DFT results

## intermetallic MgSrAu₂Zn₂ [P3̄m1]
DFT (LDA) results
volume of the unit cell: 119.3 Å³
number of atoms in the cell: 6

## BiSI [Pnma]
PET-OMat-S+D3(BJ) (machine-learned potential) results
remark: doubtful: it relaxed to a cell whose proportions differ from the given one's by over 8%
cell volume (12 atoms): 358.0 Å³
volume per atom: 29.83 Å³

## samarium silver uranium oxide (SmAgUO₅) [P2₁/c]
DFT-r2SCAN results
cell volume V: 482.2 Å³
number of formula units Z: 4
volume per atom: 15.07 Å³

## B2 MnNi [Pm3̄m]
mBEEF results
unit cell volume: 24.71 Å³
number of atoms in the cell: 2

## intermetallic CoPdNi₂ [P4/mmm]
DFT-HSE06 results
remark: doubtful: it relaxed to a cell whose proportions differ from the given one's by over 8%
cell volume V: 51.32 Å³
number of formula units Z: 1

## AlScCs₂C₄O₁₂ [P1̄]
SevenNet-0 (machine-learned potential) results
conventional cell volume: 296.4 Å³
number of formula units Z: 1

## magnesium scandium aluminum oxide (Mg₂Sc₃AlO₈) [R3̄m]
DFT-r2SCAN results
cell volume V (hexagonal axes): 477.2 Å³
number of formula units Z: 3

## B19 AuTi [Pmma]
r2SCAN+rVV10 results
unit cell volume (4 atoms): 66.56 Å³

## Zr5ZnIn3 [P63/mcm]
DFT-r2SCAN results
cell volume: 389.7 Å³
number of atoms in the cell: 18
volume per atom: 21.65 Å³

## lanthanum chromium germanide (LaCrGe₃) [P6₃/mmc]
r2SCAN+rVV10 results
remark: doubtful
cell volume: 192.5 Å³
number of formula units Z: 2

## Ti2TcOs [Fm-3m]
r2SCAN+rVV10 results
unit cell volume: 233.0 Å³
number of atoms in the cell: 16
volume per atom: 14.56 Å³

## rubidium sodium magnesium chloride (RbNaMgCl₄) [Pnma]
DFT-r2SCAN results
unit cell volume (28 atoms): 893.2 Å³

## CsEuNb2O7 [Pmm2]
DFT-r2SCAN results
unit cell volume: 171.4 Å³
number of formula units Z: 1

## Mo₂S₃Se [P3m1]
optB88-vdW results
unit cell volume: 115.2 Å³
number of formula units Z: 1

## TiSn4O10 [P-1]
DFT-HSE06 results
cell volume V (30 atoms): 350.1 Å³

## ZnCa₂Si₂O₇ [P4̄2₁m]
revPBE+D3 results
unit-cell volume: 307.4 Å³
number of atoms in the cell: 24